Simulation summary

r²SCAN+SOC run on cubic CrSrF6 [Fm-3m, #225] finished: density of states within about 0.2 eV of the Fermi energy = 0.965 states/eV per atom, largest on-site spin moment = 1.993 Bohr magnetons, magnitude of the largest atomic orbital magnetic moment = 0.134 Bohr magnetons
DFT-LDA run on orthorhombic Al2Sr3Ge2 [Immm, #71], -0.75% (100) biaxial strain finished: density of states within about 0.2 eV of the Fermi energy = 0.291 states/eV per atom
DFT (PBEsol) run on monoclinic InNaAs [C2/m, #12], -0.5% (001) biaxial strain finished: density of states within about 0.2 eV of the Fermi energy = 0.096 states/eV per atom, E(ε) − E(0) = 0.231 meV per atom, average of the two in-plane principal stresses (tension taken as positive) = -0.257 GPa
rSCAN run on YNi2GeAs [I4mm] finished: density of states within about 0.2 eV of the Fermi energy = 0.435 states/eV per atom
AM05 run on TiMo2AlN4 [P3m1] finished: density of states within about 0.2 eV of the Fermi energy = 0.419 states/eV per atom
HSE06 hybrid DFT run on trigonal CV2 [P-3m1, #164], [0001], [1-100] shear strain component = +1.8% finished: density of states within about 0.2 eV of the Fermi energy = 0.291 states/eV per atom, average Fermi velocity = 2.846 10⁵ m/s, E(ε) − E(0) = 0.325 meV per atom, shear stress σs = 0.716 GPa
MS2 run on W2Nb2CN [P3m1] finished: density of states within about 0.2 eV of the Fermi energy = 0.481 states/eV per atom
r2SCAN meta-GGA run on Nd2InGa [P4/mmm] (remark: doubtful) finished: density of states within about 0.2 eV of the Fermi energy = 3.895 states/eV per atom, average Fermi velocity = 0.836 10⁵ m/s
HSE06 hybrid DFT run on AlB2-type titanium diboride [P6/mmm, #191] finished: density of states within about 0.2 eV of the Fermi energy = 0.116 states/eV per atom
DFT (PBEsol) run on tetragonal AgLa5 [P4/mmm, #123], +3% (110) biaxial strain, out-of-plane dimension fixed finished: density of states within about 0.2 eV of the Fermi energy = 1.531 states/eV per atom, E(ε) − E(0) = 12.11 meV per atom, average of the two in-plane principal stresses (tension taken as positive) = 1.853 GPa
rVV10 run on triclinic AuZrCl6 [P-1, #2] finished: density of states within about 0.2 eV of the Fermi energy = 0.588 states/eV per atom, polycrystalline shear modulus in the Voigt-Reuss-Hill approximation = 11.72 GPa, polycrystalline Young's modulus (Hill) = 30.55 GPa, Voigt-Reuss-Hill Poisson ratio ν_VRH = 0.303
TASK run on rhombohedral In5N2P2As [R3m, #160], +2.4% (0001) biaxial strain finished: density of states within about 0.2 eV of the Fermi energy = 0.054 states/eV per atom
v2-sregTM run on MoSi2-type PdTi2, ε_[001] = +1.5%, uniaxial finished: density of states within about 0.2 eV of the Fermi energy = 0.662 states/eV per atom, average Fermi velocity = 4.039 10⁵ m/s
DFT (PBEsol) run on Fe2CoNi2 [R-3m], (0001) surface, 10.1 Å film finished: density of states within about 0.2 eV of the Fermi energy = 1.195 states/eV per atom, degree of spin polarisation around EF = -48.32 %, largest on-site spin moment = 2.426 Bohr magnetons
r2SCAN meta-GGA run on tetragonal ordered Ga0.6Al0.4Bi [I-4m2, #119] finished: density of states within about 0.2 eV of the Fermi energy = 0.033 states/eV per atom
TM run on trigonal Ga2AgAu2Y [P-3m1, #164] finished: density of states within about 0.2 eV of the Fermi energy = 0.468 states/eV per atom
r²SCAN+rVV10 run on tetragonal Cu2RuW [I4/mmm, #139] finished: density of states within about 0.2 eV of the Fermi energy = 0.498 states/eV per atom, average Fermi velocity = 5.420 10⁵ m/s
WC run on orthorhombic Au5Cu [Cmmm, #65] finished: density of states within about 0.2 eV of the Fermi energy = 0.272 states/eV per atom
TPSS run on VRu3 [Pmm2] finished: density of states within about 0.2 eV of the Fermi energy = 0.982 states/eV per atom, average Fermi velocity = 3.300 10⁵ m/s
r2SCAN meta-GGA run on tetragonal Al4NiMoRu2 [P4mm, #99] finished: density of states within about 0.2 eV of the Fermi energy = 0.584 states/eV per atom
HSE06 hybrid DFT run on orthorhombic NiAg2W [Pmmm, #47] finished: density of states within about 0.2 eV of the Fermi energy = 0.567 states/eV per atom, average Fermi velocity = 4.066 10⁵ m/s
HSE06 hybrid DFT run on tetragonal InFe2Hf3 [P4/mmm, #123], (110) face, 12.9 Å thick film finished: density of states within about 0.2 eV of the Fermi energy = 0.556 states/eV per atom
WC run on cubic selenium [Pm-3m, #221], (111) face, 16.1 Å thick film (remark: doubtful) finished: density of states within about 0.2 eV of the Fermi energy = 0.556 states/eV per atom
HSE06+D3(BJ) run on trigonal Sn2TaSSe5 [P3m1, #156] finished: density of states within about 0.2 eV of the Fermi energy = 0.205 states/eV per atom